Simulation summary

[r2SCAN meta-GGA] LaCo2Ga2 intermetallic (Fmmm, #69): D(EF) = 0.43 per eV per atom
[r2SCAN meta-GGA] PrO (Fm-3m): D(EF) = 0.39 per eV per atom
[r2SCAN meta-GGA] HfTi2Nb3 intermetallic (P-1, #2): D(EF) = 1.34 per eV per atom
[r2SCAN meta-GGA] Ba2Pt6GaAs (barium platinum gallium arsenide) (R-3m, #166): D(EF) = 0.42 per eV per atom
[r2SCAN meta-GGA] As2Si2Zr5 (Cmce, #64): D(EF) = 0.31 per eV per atom
[r2SCAN meta-GGA] BaCaPtSi3 (Fmmm): D(EF) = 0.38 per eV per atom
[r2SCAN meta-GGA] CaCoAgP (calcium cobalt silver phosphide) (P4/nmm, #129): D(EF) = 0.51 per eV per atom
[r²SCAN+rVV10] YZnTe2 (Amm2): D(EF) = 0.20 per eV per atom
[r2SCAN meta-GGA] FeNi2Pt9 (P4/mmm): D(EF) = 1.15 per eV per atom
[r2SCAN meta-GGA] Cu4Al intermetallic (P213, #198): D(EF) = 0.26 per eV per atom
[r2SCAN meta-GGA] Sr3Cu2FeO9 (strontium copper iron oxide) (P-3m1, #164): D(EF) = 0.44 per eV per atom
[r2SCAN meta-GGA] Ca2GeSi3Zn4 (P-4m2, #115): D(EF) = 0.17 per eV per atom
[r2SCAN meta-GGA] La4RuIn12 intermetallic (Im-3m, #229): D(EF) = 0.60 per eV per atom
[r2SCAN meta-GGA] AuBe5-type Cu5Lu: D(EF) = 0.54 per eV per atom
[r²SCAN+rVV10] Ba3CmSe7 (Imm2, #44): D(EF) = 0.51 per eV per atom
[r2SCAN meta-GGA] Y5Mg4Pd2 intermetallic (Pbam, #55): D(EF) = 0.90 per eV per atom